DFT results

Formula  Space group  Case  Theory  Remark  Result
Ga$_{4}$In$_{3}$Sb$_{4}$As$_{3}$  R3m  biaxial ε$_{∥}$ = +1.2%, (0001) plane  DFT-PBEsol  -  mean atomic volume 29 Å³ per atom
ZrCuKS$_{3}$  Cmcm  -  DFT (r2SCAN)  -  occupied S 3p band center relative to the valence band maximum -3.30 eV
Fe$_{5}$P$_{6}$O$_{22}$  P2$_{1}$  -  r²SCAN+U  -  separation of the two highest valence bands in the VBM spin channel 0.00 eV; energy separation between the spin-up and spin-down valence-band maxima 1.14 eV
BaSr2CaTe4  P2/m  -  r²SCAN+rVV10  -  ratio of bulk to shear moduli (K/G) 1.63; P-wave velocity V$_{P}$ 3.72 km/s; shear wave velocity 2.16 km/s; average acoustic velocity 2.40 km/s; Debye temperature T$_{D}$ 213 K; κ$_{L}$,min 0.40 W m⁻¹ K⁻¹
TmCoGa5  P4/mmm  (001) surface, ending in TmGa over 2 Ga  DFT (r2SCAN)  -  workfunction 3.5 eV
MoSi$_{2}$/Si(111) metal-semiconductor junction, with Mg segregation  -  -  r²SCAN with HSE06 band edges  this method failed its lab check  Schottky barrier height for electrons 0.48 eV; Schottky barrier height for holes 0.63 eV
Ir$_{12}$Fe$_{3}$V  P4/mmm  -  DFT (r2SCAN)  -  principal component of the electric field gradient at the vanadium site -0.17 ×10²¹ V/m²; η$_{Q}$(V) 0.14; abs(C$_{Q}$) for V 0.213 MHz; highest-frequency V NQR line 0.045 MHz
NiAs-type NiPo (10$\bar{1}$0) surface  -  film thickness 7.2 Å  v2-sregTM  doubtful  electronic DOS in a window of about ±0.2 eV centered on the Fermi energy 0.712 states/eV per atom
MnZr$_{3}$Sc$_{3}$Sb$_{2}$  P$\bar{6}$2m  P = 1 GPa  DFT (r2SCAN)  -  calculated band-gap energy 0.0 eV
MnNdGeH (102) surface  P4/nmm  terminated by MnH over Ge  DFT (r2SCAN)  -  workfunction 3.5 eV
InGe$_{6}$Te$_{8}$  R$\bar{3}$  -  r²SCAN+rVV10  -  ρλ along the worst axis 65.8 ×10⁻¹⁶ Ω m²
delafossite AlCuO$_{2}$  R$\bar{3}$m  -  hybrid DFT (HSE06)  -  calculated smallest valence-to-conduction band gap at the same k-point 4.021 eV
AlRu$_{3}$Y$_{3}$  Cmcm  -  DFT (r2SCAN)  -  CIE L* 79; CIE 1976 a* coordinate 2; b* coordinate in CIELAB colour space 1; chroma C* 2
CsRb2NpF6  C2/m  -  r²SCAN+U  -  mean atomic volume 24 Å³ per atom
Rh$_{6}$SrAs$_{4}$  P$\bar{6}$m2  -  DFT (r2SCAN)  -  closest Rh–As contact distance 2.47 angstrom; closest Sr–As contact distance 3.07 angstrom
Al$_{8}$NiCu$_{7}$S$_{16}$  P$\bar{4}$m2  -  DFT-PBEsol  -  mean atomic volume 18 Å³ per atom
PtNiZr$_{2}$  Amm2  -  DFT (r2SCAN)  -  plasma frequency ω$_{p}$ 3.75 eV; rms electron group velocity at E$_{F}$ 4.62 ×10⁵ m/s; ρλ 16.9 ×10⁻¹⁶ Ω m²; lowest Drude plasma frequency 3.35 eV; ħω_p (max) 4.35 eV; best-axis ρλ 12.4 ×10⁻¹⁶ Ω m²
CaScPt  Pnma  -  DFT (r2SCAN)  -  ΔH$_{f}$ -0.9 eV per atom
KV2SbO8  Pnma  -  DFT (r2SCAN)  -  mean atomic volume 15 Å³ per atom
AcN2  C2/c  -  DFT (r2SCAN)  -  single-crystal elastic constant C46 23.6 GPa
AlAu$_{2}$NiO$_{6}$  C2/c  -  r²SCAN+U  -  Néel temperature T$_{N}$ 24 K; T$_{MF}$ 41 K; asymptotic Curie temperature -17 K; magnon bandwidth 28 meV; spin-wave velocity along the fastest direction 8.9 km/s; lowest magnon propagation speed 4.5 km/s
Ti2Ni9In  P4/mmm  -  DFT (r2SCAN)  -  single-crystal elastic constant C11 276 GPa; single-crystal elastic constant C12 164 GPa; single-crystal elastic constant C13 158 GPa; single-crystal elastic constant C33 278 GPa; single-crystal elastic constant C44 125 GPa; single-crystal elastic constant C66 133 GPa
Ru$_{2}$ZnO$_{5}$  C2/c  -  DFT (r2SCAN)  -  density 6.68 g/cm³; decomposition energy (negative if stable) 152 meV atom⁻¹; cohesion energy 4.69 eV per atom; total density of states (TDOS) at E$_{F}$ 0.27 per eV per atom
rhombohedral Ni$_{3}$S$_{2}$(01$\bar{1}$2) grown on orthorhombic KCuO$_{2}$(110)  -  -  r²SCAN+rVV10  -  minimum distance across the interface d$_{min}$ 1.81 angstrom; interface dipole 1.57 eV